Simulation summary

* monoclinic MgBe3Ge4S8Cl8 [Cc, monoclinic], temperature: 300: Boltzmann equation in r²SCAN average relative linewidth ⟨Γ/ω⟩ at room temperature from the r2SCAN phonon Boltzmann equation 1.80 %, fraction of the phonon thermal conductivity carried by interband tunneling at room temperature (r2SCAN BTE) 21.00 %